First-principles data

We ran r2SCAN on minium (Pb3O4) and found that its max. polar LO freq. is 554 1/cm.